{"compound": "B8 MgTe", "method": "rev-vdW-DF2", "energy per atom referenced to the P-3m1 structure [meV/atom]": -41.04}
{"compound": "Ni3Zn2Al", "space_group": "P4/mmm, No. 123", "method": "DFT-r2SCAN", "bulk modulus B [GPa]": 171}
{"compound": "ordered Mg0.5Zn0.5Te", "space_group": "I-42d, No. 122", "system": "hole transport", "method": "r²SCAN + SOC", "Seebeck coefficient α for a doping density of 1e+18/cm³ at 300 K [μV/K]": 502, "Seebeck coefficient α for a doping density of 1e+19/cm³ at 300 K [μV/K]": 307, "Seebeck coefficient α for a doping density of 1e+20/cm³ at 300 K [μV/K]": 131, "Seebeck coefficient α for a doping density of 1e+21/cm³ at 300 K [μV/K]": 38}
{"compound": "CsPbPO4", "space_group": "Pnma, No. 62", "system": "T/K = 300", "method": "DFT-r2SCAN", "v_median of heat-carrying phonons [km/s]": 1.4, "thermal-conductivity-weighted median phonon lifetime [ps]": 4.0}
{"compound": "Pd9Au2Ag", "space_group": "P4/mmm, No. 123", "method": "r²SCAN-L", "electronic density of states near the Fermi level (within about 0.4 eV) [states/eV per atom]": 1.208}
{"compound": "C12H14N4S2", "space_group": "P-1, No. 2", "method": "r²SCAN + SOC", "spin splitting ΔE_VB [meV]": 0.00, "α (VB spin splitting) [eV Å]": 0.00, "spin-orbit-induced spin splitting in the conduction band [meV]": 0.00, "spin-splitting parameter α of the conduction band [eV Å]": 0.00}
{"compound": "Sr2YAg5S6", "space_group": "C2/m", "method": "DFT-r2SCAN", "average frequency weighted by the Ag partial VDOS [1/cm]": 78, "average frequency weighted by the Sr partial VDOS [1/cm]": 106, "average frequency weighted by the Y partial VDOS [1/cm]": 136, "average frequency weighted by the S partial VDOS [1/cm]": 217}
{"compound": "SnSi2O6", "space_group": "C222", "system": "at 5 GPa", "method": "DFT-r2SCAN", "a-axis length [angstrom]": 5.147, "b lattice parameter [angstrom]": 9.136, "length of lattice vector c [angstrom]": 5.826, "theoretical density [g/cm^3]": 3.284, "mean nearest-neighbor separation [angstrom]": 1.633, "average of the 4 shortest interatomic distances from the Sn site [angstrom]": 1.914}
{"compound": "Na2LiLaCl6", "space_group": "R3, No. 146", "method": "r²SCAN + SOC", "spin splitting ΔE_VB [meV]": 0.00, "spin-orbit-induced spin splitting in the conduction band [meV]": 6}
{"compound": "Sc2HfRu2", "space_group": "Cmmm", "method": "DFT-r2SCAN", "worst-axis ρ_0λ [×10⁻¹⁶ Ω m²]": 25.0}
{"compound": "Hf3AsS3", "space_group": "P6_3/m, No. 176", "method": "DFT-r2SCAN", "net spin moment [Bohr magnetons per atom]": 0.00}
{"compound": "A15 Cr3Si", "system": "tantalum replacing chromium (TaCr), 1 in every 24 substituted", "method": "DFT-HSE06", "substitution energy E_sub [eV]": -0.49}
{"compound": "BaPd2O4", "space_group": "I4_1/a, No. 88", "method": "DFT-r2SCAN", "worst-axis ρ_0λ [×10⁻¹⁶ Ω m²]": 33.1, "spin polarization P of the electric current [%]": -98}
{"compound": "Ti2SnC MAX phase", "method": "DFT-r2SCAN", "abs. cross section per particle volume (small sphere in water, 400–700 nm) [μm²/μm³]": 13, "abs. cross section per particle volume (small sphere in water, 700–1350 nm) [μm²/μm³]": 6.6}
{"compound": "Co4Pt5", "space_group": "I4/mmm, No. 139", "method": "DFT-r2SCAN", "theoretical bandgap energy [eV]": 0.00}
{"compound": "V2Al3", "system": "(100)-oriented film, ~9 Å thick ({310} of the parent cubic lattice)", "method": "DFT-PBEsol", "electronic density of states near the Fermi level (within about 0.2 eV) [states/eV per atom]": 0.785}
{"compound": "CoGe3", "space_group": "I4_1/acd, No. 142", "method": "DFT-HSE06", "theoretical bandgap energy [eV]": 0.00}
{"compound": "TiFePt2", "space_group": "I4/mmm, No. 139", "method": "DFT-PBEsol", "electronic density of states near the Fermi level (within about 0.2 eV) [states/eV per atom]": 0.605, "average band velocity magnitude at E_F [10⁵ m/s]": 4.129, "spin polarisation of the electronic states near the Fermi level [%]": -30.91, "arithmetic mean of the Voigt and Reuss shear moduli [GPa]": 121.9, "Young's modulus (Voigt–Reuss–Hill average) [GPa]": 311.2, "C11 [GPa]": 333.7}
{"compound": "VCrGa", "space_group": "P3m1, No. 156", "method": "DFT-r2SCAN", "maximum sphere-projected spin moment [μB]": 2.04}
{"compound": "KLaTiO4", "space_group": "P4/nmm, No. 129", "method": "DFT-HSE06", "ε_∞": 3.90, "refractive index": 1.97, "birefringence": 0.072, "below-bandgap Fresnel reflectance": 0.107, "α_el [Å³ per formula unit]": 11.7}
{"compound": "ZnAl2S4", "space_group": "Fd-3m", "system": "self-trapped hole", "method": "DFT-r2SCAN", "remark": "no self-trapped carrier was found", "polaron self-trapping energy [eV]": 0.00}
{"compound": "WAlB MAB phase", "method": "DFT-r2SCAN", "percentage change in lattice constant a for a volume change of 1%": 0.33, "Δb/b (%) per 1% ΔV/V": 0.38, "axial strain ε_c (%) at a volume strain of 1%": 0.29}
{"compound": "(HNO3)(XeF2)", "space_group": "Pnma, No. 62", "method": "r²SCAN+rVV10", "u_rms(F) along a at 298 K [angstrom]": 0.172, "rms displacement u_rms of F along [010] at T = 298 K [angstrom]": 0.210, "√⟨u_c²⟩ of F at 298 K [angstrom]": 0.188}
{"compound": "CaAgTeBr", "space_group": "R-3m", "method": "r²SCAN+rVV10", "density of states effective mass for electrons [m₀]": 0.30, "effective density of states in the conduction band at 300 K [cm⁻³]": 4.1e+18, "energy separation between the two lowest conduction bands [eV]": 0.73, "effective mass of a hole (m*_h) [m₀]": 1.3, "m_dh* [m₀]": 2.6, "effective DOS N_v (T = 300 K) [cm⁻³]": 1e+20}